DFT results

Q: What does r2SCAN give for RhIrSe6 (space group P-1)?
A: The interband ε2 (0.5 eV) is 3.2, the interband ε2 (0.75 eV) is 7.2, the interband ε2 (1 eV) is 11, the interband ε2 (1.25 eV) is 13, the interband ε2 (1.5 eV) is 14 and the interband ε2 (2 eV) is 19.

Q: What does r2SCAN give for the (1 0 3) surface of LaCu₂Si₂ (lanthanum copper silicide) (space group I4/mmm, #139) (Cu termination above Si)?
A: The surface energy is 1.2 J/m².